Crystal, Space group, Functional, Result
PdAgO2, P2/m, optPBE-vdW, cell volume V (8 atoms) 110.1 Å³
cubic perovskite KPbBr3, -, SevenNet-l3i5 (machine-learned potential), volume of the unit cell 212.6 Å³; number of atoms in the cell 5
Sr2TiSnO6, Fm-3m, SevenNet-l3i5 (machine-learned potential), unit cell volume (Z = 4) 522.8 Å³
SrCa3Rh6Zn2, #160, DFT (r2SCAN), cell volume V (hexagonal axes) 647.6 Å³; number of formula units Z 3; volume per atom 17.99 Å³
Sr2MgMn2P2O2, #139, DFT (r2SCAN), volume of the conventional unit cell (18 atoms) 302.6 Å³
KH3F4, #167, r2SCAN+rVV10, "unit cell volume (hexagonal axes, Z = 6) 531.4 Å³"
CoPtAl2, #4, DFT (r2SCAN), cell volume 107.7 Å³; number of atoms in the cell 8
ZrIrPtCu, Pmmm, DFT (r2SCAN), volume of the conventional unit cell (4 atoms) 61.20 Å³
HfSiO4, C2, SevenNet-0 (machine-learned potential), volume of the conventional unit cell 560.6 Å³; number of atoms in the cell 24
ZrS, #194, LAK, unit cell volume (4 atoms) 73.25 Å³; volume per atom 18.31 Å³
CaCu5-type YCu5, -, DFT (r2SCAN), conventional cell volume 87.24 Å³; number of atoms in the cell 6
BaTaO3, Pm-3m, DFT-PBEsol, unit cell volume (Z = 1) 67.43 Å³